Within PBE+D3, EuF2 (europous fluoride) in Fm-3m, cubic is found to have a cell volume (Z = 4) of 198.7 Å³.
Within r2SCAN meta-GGA, Ta3WC2 in P-3m1, trigonal is found to have a unit cell volume (12 atoms) of 161.0 Å³.